| crystal | space group | theory | result |
|---|---|---|---|
| BaBiO2(NO3) | No. 8 | DFT-r2SCAN | gap slope with pressure -94.1 meV/GPa; calculated gap slope with log volume 3.52 eV; calculated least direct gap slope with log volume 3.35 eV; hydrostatic bulk modulus 37.4 GPa |
| Y2CuB4O10 | No. 14 | DFT-r2SCAN | gap slope with pressure -7.0 meV/GPa; calculated gap slope with log volume 1.41 eV; calculated least direct gap slope with log volume 1.18 eV; log moment slope with log volume 0.10; hydrostatic bulk modulus 200 GPa |
| Mg3N2 | No. 194 | DFT-r2SCAN | gap slope with pressure 47.3 meV/GPa; calculated gap slope with log volume -5.49 eV; calculated least direct gap slope with log volume -5.49 eV; hydrostatic bulk modulus 116 GPa |
| YAg2BiS4 | P2/m | DFT-r2SCAN | gap slope with pressure -30.7 meV/GPa; calculated gap slope with log volume 2.03 eV; calculated least direct gap slope with log volume 0.25 eV; hydrostatic bulk modulus 66.0 GPa |